Simulation summary

With r²SCAN+rVV10 with the RPA's correction, we obtain for a neutral Cd vacancy in Ag2CdSiSe4 (space group I-42m) a RPA-corrected cadmium vacancy formation energy of 2.67 eV.
With r²SCAN with HSE06 band edges, we obtain for a native arsenic interstitial in CaCuAs (space group P63/mmc) (at the chemical potential limit most favorable to the defect) (remark: further charges may be stable) an energy of formation for net charge 0 with the electron chemical potential at the VBM of 1.38 eV, an energy of formation for net charge -1 with the electron chemical potential at the VBM of 1.38 eV, an energy of formation for net charge -2 with the electron chemical potential at the VBM of 1.80 eV and an energy of formation for net charge -3 with the electron chemical potential at the VBM of 2.36 eV.
Calculations on Y2ScGaN4 (space group I-4m2) with r2SCAN yield a median optical transition energy E_med of 5.163 eV.
With r2SCAN, we obtain for Sr3ReO6 (space group P21/c) a ħω_p of 0.27 eV, a Fermi-surface rms average of vF of 0.83 ×10⁵ m/s, a resistivity–mean free path product (ρλ) of 623 ×10⁻¹⁶ Ω m², a minimum plasma energy ħω_p of 0.22 eV, a plasma frequency along the direction where it is highest of 0.30 eV and a product of bulk resistivity and mean free path (ρ0λ) along the optimal axis of 535 ×10⁻¹⁶ Ω m².
Calculations on TiNbB4 (space group P6/mmm) with r2SCAN yield an average Bader volume of Ti of 8.3 Å3, an average Bader volume of Nb of 11.4 Å3 and an average Bader volume of B of 8.4 Å3.
Calculations on MgMo3Co4Ge4 (space group I-42m) with r²SCAN+rVV10 yield a formation energy with respect to competing phases of -37 meV/atom.
Calculations on CuInO(PO4) (space group Pnma) with r²SCAN shifted to the HSE06 gap yield a refractive index n along [100] at λ = 589 nm of 1.75, a real part of the refractive index for E ∥ b at 589 nm of 1.85 and a refractive index nc at 589 nm of 1.81.
Calculations on disodium manganese diphosphate (Na2MnP2O7) (space group P-1) with r²SCAN+U yield a C44 of 34.5 GPa, a C55 of 36.0 GPa, a C66 of 30.9 GPa, a C14 of 9.6 GPa, a C15 of 8.1 GPa and a C16 of -9.4 GPa.
With r2SCAN, we obtain for Pt6CuGa2 (space group P42/mnm) an average Pt Bader charge of -0.39 e, an average Cu Bader charge of 0.40 e and an average Ga Bader charge of 0.96 e.
With HSE06, we obtain for PbAl2Si2O8 (space group C2/c) a high-frequency relative permittivity of 2.79, an index of refraction of 1.67, a Δn of 0.022, a sub-bandgap reflectance of 0.063 and an electronic part of the polarisability (αel) of 16.0 Å³ per formula unit.
With r²SCAN+SOC, we obtain for La2ZnSnS5 (space group Cmc21) (remark: The undoped crystal's own electrons and holes change the coefficient by 10 μV/K or more up to 10¹⁹ per cm³ at 900 K, and the second set's often at heavier doping and lower temperature too. Those values hang on the gap, and on giving electrons and holes the same relaxation time. r2SCAN usually makes a gap too narrow. HSE06 gives these bands a gap of 1.09 eV) an intrinsic σ/τ at 600 K of 0.0029 ×10¹⁸ per Ω m s and an intrinsic σ/τ at 900 K of 0.065 ×10¹⁸ per Ω m s.
With r2SCAN, we obtain for Ag2Sc2TiS6 (space group P-31m) (at a temperature of 300 K) a frequency at which the normalised accumulated lattice thermal conductivity for 100 nm crystallites reaches 50% of 147 cm^-1 and a frequency at which the normalised accumulated lattice thermal conductivity for 100 nm crystallites reaches 90% of 302 cm^-1.
With r²SCAN+rVV10 with HSE06 band edges, we obtain for Fm-3m HfN(100) on I-42d SiO2(110) (remark: this method failed a lab check: a barrier's change between two metals on one substrate) an n-SBH of 2.21 eV and a p-SBH of 5.62 eV.
With r2SCAN, we obtain for La3Mg3IrPd2 (space group P-62m) a modulus of rigidity of 21.2 GPa, an E of 57.6 GPa, a Poisson's ratio ν of 0.36, a crystal density of 6.98 g/cm³, a bulk modulus of elasticity of 66.8 GPa and a universal anisotropy index (5G_V/GR + KV/KR − 6) of 0.52.
With r²SCAN+rVV10, we obtain for C5H4BrCl2CuN (space group C2/c) an average Bader volume of N of 12.1 Å3, an average Bader volume of H of 6.2 Å3, an average Bader volume of Cu of 11.1 Å3, an average Bader volume of C of 10.6 Å3, an average Bader volume of Br of 36.1 Å3 and an average Bader volume of Cl of 30.3 Å3.
With r²SCAN+rVV10, we obtain for BiCuS2(001)/barium orthotitanate (001) a work of interfacial separation of 0.642 J m⁻², a smallest cross-interface atomic separation of 1.93 Å and a potential step due to the interface dipole of 1.49 eV.
With r²SCAN+rVV10, we obtain for Pt2PoSe3 (space group C2/m) a ΔEf of -0.4 eV/atom.
With r²SCAN+U, we obtain for ferric selenate (Fe2(SeO4)3) (space group R-3) a Fe-projected mean phonon frequency of 239 cm^-1, a Se-projected mean phonon frequency of 341 cm^-1 and an O-projected mean phonon frequency of 446 cm^-1.
Calculations on Ca3Pd2Ag4 (space group C2/m) with r2SCAN yield a worst-axis resistivity scaling figure of merit ρ0 × λ of 20.5 ×10⁻¹⁶ Ω m².
With HSE06, we obtain for Y8Te4SeS3 (space group R-3m) a calculated Eg^SOC of 0.00 eV.
With r2SCAN, we obtain for Ga5Al (space group P21/m) a CIELAB lightness L* of 93, an a* value of -2, a b* coordinate in CIELAB colour space of -2 and a chroma in the CIE L*a*b* colour space of 2.
With r²SCAN with HSE06 band edges, we obtain for a carbon substitutional on oxygen in AgAuO2 (space group P21/c) (at the chemical potentials of the host's decomposition phases) (remark: further charges may be stable) an energy of formation for net charge 0 with the electron chemical potential at the VBM of 7.32 eV and an energy of formation for net charge -1 with the electron chemical potential at the VBM of 8.72 eV.
Calculations on an oxygen monovacancy in dipotassium sodium citrate (C6H5K2NaO7) (space group P-1) (crystallographic site 2i, (x, y, z) = (0.41, 0.09, 0.2)) with DD-RSH-CAM (remark: further charges may be stable) yield a (+2/+1) thermodynamic transition level above the valence band edge of 1.76 eV, a (+2/+1) thermodynamic transition level below the conduction band edge of 7.55 eV, a (+1/0) thermodynamic transition level above the valence band edge of 2.50 eV and a donor ionization energy (+1/0) of 6.81 eV.
With r²SCAN+rVV10 shifted to the HSE06 gap, we obtain for MnN2S2 (space group P-1) a long-wavelength refractive index of 2.84, a high-frequency relative permittivity of 8.04, a refractive index n (λ = 589 nm) of 2.94, a long-wavelength Δn of 0.753, a Δn at 589 nm of 0.921 and a photon energy at which the direct absorption coefficient reaches 1 μm⁻¹ of 1.48 eV.